First-principles data

| Compound | Symmetry | System | Functional | Cell length c [Å] | Volumetric mass density [g cm⁻³] | Average distance from each atom to its closest neighbor [Å] | Smallest first-neighbour distance of chromium [Å] | Maximum first-shell bond length around chromium [Å] | Mean strain normal to the load axis [%] |
|---|---|---|---|---|---|---|---|---|---|
| tetragonal CrPd6In | #123 | +1.5% uniaxial strain along [100] | DFT-PBEsol | 7.790 | 11.20 | 2.705 | 2.680 | 2.769 | -0.604 |